Computed values

V3O6(AsO4) (space group #115)
functional: r2SCAN+rVV10 and r2SCAN
mean optical dielectric constant: 4.92